Computed values

NaZr3Te6 (P-3m1) / DFT (r2SCAN) / cell volume: 307.2 Å³ / number of formula units Z: 1
Mo1 N6 Na3 Np2 (#12) / DFT (r2SCAN) / cell volume: 321.6 Å³ / number of atoms in the cell: 24
HgZnTe2 (P-4m2) / DFT-PBEsol / cell volume: 124.1 Å³ / number of formula units Z: 1 / volume per atom: 31.03 Å³
Br3 Cs1 I3 Rb1 Sn1 (#5) / PET-OMAD-S (machine-learned potential) / cell volume: 694.6 Å³ / number of atoms in the cell: 18
Cs1 S2 Ti1 (#160) / rVV10 / cell volume (hexagonal axes, 12 atoms): 287.8 Å³ / volume per atom: 23.98 Å³
ZnZr2N3 (R3m) / DFT (r2SCAN) / cell volume (hexagonal axes, 18 atoms): 220.3 Å³ / volume per atom: 12.24 Å³
Mn1 Mo1 Sc2 (#99) / DFT (r2SCAN) / cell volume (Z = 1): 77.48 Å³ / volume per atom: 19.37 Å³
C1 O4 Si1 (#216) / SevenNet-l3i5 (machine-learned potential) / cell volume (24 atoms): 323.7 Å³
Ca2 Fe1 La1 O6 (#148) / PET-OMat-S (machine-learned potential) / cell volume (hexagonal axes): 409.6 Å³ / number of formula units Z: 3 / volume per atom: 13.65 Å³
Hg6 Se1 Te6 Zn1 (#160) / Stillinger-Weber (force field) / cell volume (hexagonal axes, 42 atoms): 1345 Å³
As2 Ba1 Ni1 Ti1 (#119) / DFT (r2SCAN) / cell volume (10 atoms): 217.7 Å³
ordered Hf0.75Ti0.25RhAs (#215) / DFT-PBEsol / cell volume: 212.5 Å³ / number of atoms in the cell: 12